Computed values

ordered ZnSe<sub>0.2</sub>S<sub>0.8</sub> [I-4m2, #119] by DD-RSH-CAM with spin-orbit coupling → calculated energy by which the lowest direct gap exceeds the band gap with the DD-RSH-CAM functional 0.00 eV
AgAlCd<sub>2</sub>O<sub>4</sub> [I-42m, #121] by DD-RSH-CAM with spin-orbit coupling → calculated energy by which the lowest direct gap exceeds the band gap with the DD-RSH-CAM functional 0.44 eV
F<sub>7</sub>NbXe [P2<sub>1</sub>/c, #14] by DD-RSH-CAM with spin-orbit coupling → calculated energy by which the lowest direct gap exceeds the band gap with the DD-RSH-CAM functional 0.00 eV
Ag<sub>2</sub>O<sub>4</sub>SiZn [Pc, #7] by DD-RSH-CAM with spin-orbit coupling → calculated energy by which the lowest direct gap exceeds the band gap with the DD-RSH-CAM functional 0.07 eV
ordered Sn<sub>0.5</sub>Ge<sub>0.5</sub>Se [Pmc2<sub>1</sub>, #26] by DD-RSH-CAM with spin-orbit coupling → calculated energy by which the lowest direct gap exceeds the band gap with the DD-RSH-CAM functional 0.32 eV
Te<sub>2</sub>Zn [P-42<sub>1</sub>m, #113] by DD-RSH-CAM with spin-orbit coupling → calculated energy by which the lowest direct gap exceeds the band gap with the DD-RSH-CAM functional 0.51 eV